Calculated properties

FeNiP in I-4m2; r2SCAN; energy width ΔE of the hyperbolic window: 0.00 eV; mean imaginary part of the interband dielectric function from 800 to 2500 nm: 41
Hf1 Mg1 Sc4 in No. 123; r2SCAN; energy width ΔE of the hyperbolic window: 0.00 eV; mean imaginary part of the interband dielectric function from 800 to 2500 nm: 43
Ba2 Cu1 Ga7 in No. 115; r2SCAN; energy width ΔE of the hyperbolic window: 0.00 eV; mean imaginary part of the interband dielectric function from 800 to 2500 nm: 32
Au2 Mo1 Ni1 in No. 99; r2SCAN; energy width ΔE of the hyperbolic window: 0.00 eV; mean imaginary part of the interband dielectric function from 800 to 2500 nm: 57
B1 Ca1 Pd2 in No. 180; r2SCAN; energy width ΔE of the hyperbolic window: 0.00 eV; mean imaginary part of the interband dielectric function from 800 to 2500 nm: 32
Al2 Cu3 Pd1 in No. 12; r2SCAN; energy width ΔE of the hyperbolic window: 0.00 eV; mean imaginary part of the interband dielectric function from 800 to 2500 nm: 32
IrCu4Zn3 in Immm; r2SCAN; energy width ΔE of the hyperbolic window: 0.00 eV; mean imaginary part of the interband dielectric function from 800 to 2500 nm: 40
CaZn11Ge in C2/m; r2SCAN; energy width ΔE of the hyperbolic window: 0.00 eV; mean imaginary part of the interband dielectric function from 800 to 2500 nm: 78
Al2 In1 Rh5 Y2 in No. 127; r2SCAN; energy width ΔE of the hyperbolic window: 0.00 eV; mean imaginary part of the interband dielectric function from 800 to 2500 nm: 30
La2 Pd1 Zn5 in No. 63; r2SCAN; energy width ΔE of the hyperbolic window: 0.00 eV; mean imaginary part of the interband dielectric function from 800 to 2500 nm: 56
RhAuZn2 in P4/mmm; r2SCAN; energy width ΔE of the hyperbolic window: 0.00 eV; mean imaginary part of the interband dielectric function from 800 to 2500 nm: 36
CaMg6Zr in P-6m2; r2SCAN; energy width ΔE of the hyperbolic window: 0.00 eV; mean imaginary part of the interband dielectric function from 800 to 2500 nm: 43
Mn1 Ni6 V1 in No. 123; r2SCAN; energy width ΔE of the hyperbolic window: 0.00 eV; mean imaginary part of the interband dielectric function from 800 to 2500 nm: 63
Au1 Pd3 in No. 44; r2SCAN; energy width ΔE of the hyperbolic window: 0.00 eV; mean imaginary part of the interband dielectric function from 800 to 2500 nm: 40
Rh1 Sc1 Zn1 in No. 63; r2SCAN; energy width ΔE of the hyperbolic window: 0.00 eV; mean imaginary part of the interband dielectric function from 800 to 2500 nm: 32
Mg1 Pt2 Zn2 in No. 127; r2SCAN; energy width ΔE of the hyperbolic window: 0.00 eV; mean imaginary part of the interband dielectric function from 800 to 2500 nm: 33
Eu1 Pb1 in No. 123; r2SCAN; energy width ΔE of the hyperbolic window: 0.00 eV; mean imaginary part of the interband dielectric function from 800 to 2500 nm: 32
Ru5Rh in Amm2; r2SCAN; energy width ΔE of the hyperbolic window: 0.00 eV; mean imaginary part of the interband dielectric function from 800 to 2500 nm: 63
Y5Te4Se in I4/mmm; r2SCAN+rVV10; energy width ΔE of the hyperbolic window: 0.73 eV; mean imaginary part of the interband dielectric function from 800 to 2500 nm: 15
As1 Au1 C2 Nb4 in No. 187; r2SCAN; energy width ΔE of the hyperbolic window: 0.00 eV; mean imaginary part of the interband dielectric function from 800 to 2500 nm: 47
Ni2 Sb1 Sn1 Zr2 in No. 122; r2SCAN; energy width ΔE of the hyperbolic window: 0.00 eV; mean imaginary part of the interband dielectric function from 800 to 2500 nm: 1.3
MgCo2Ga in P4/mmm; r2SCAN; energy width ΔE of the hyperbolic window: 0.00 eV; mean imaginary part of the interband dielectric function from 800 to 2500 nm: 25
Ir1 Rh1 Si4 Y2 in No. 38; r2SCAN; energy width ΔE of the hyperbolic window: 0.00 eV; mean imaginary part of the interband dielectric function from 800 to 2500 nm: 26
In1 Sc2 Zn1 in No. 123; r2SCAN; energy width ΔE of the hyperbolic window: 0.00 eV; mean imaginary part of the interband dielectric function from 800 to 2500 nm: 19